According to DFT (r2SCAN), LaZrPd4Al2 (P-6m2) has a cell volume per atom of 18.8 A^3/atom.
According to DFT (PBEsol), ZnHg4Se2Te3 (I-4m2) has a cell volume per atom of 31.0 A^3/atom.
At the WC level, Hf2MoPt (Fm-3m) shows a cell volume per atom of 17.6 A^3/atom.
According to r²SCAN+rVV10, CdIn (P4/nmm) has a cell volume per atom of 23.3 A^3/atom.